{"compound": "Sc2PdAl8", "space_group": "P4/mmm", "method": "r2SCAN", "plasma energy ħω_p along a [eV]": 5.6, "plasma energy along the c axis [eV]": 3.2}